DFT results

Ti5Mn4In (P4/mmm) by DFT (r2SCAN) → cohesion energy 4.02 eV per atom, D(E_F) 0.61 per eV per atom, unenhanced Sommerfeld coefficient γ 14.3 mJ/(mol K²), density 6.48 g/cc